Simulation summary

Q: What does isotropic Eliashberg theory in r²SCAN give for rock-salt tin arsenide?
A: The isotropic Eliashberg Tc (r2SCAN) is 1.6 K.
When SnAs (Fm-3m) is measured, the superconducting temperature is 3.5 K (NaCl structure).

Q: What does isotropic Eliashberg theory in r²SCAN give for Nd2Zn2Ga3 (space group Cmcm)?
A: The isotropic Eliashberg Tc (r2SCAN) is 0.1 K.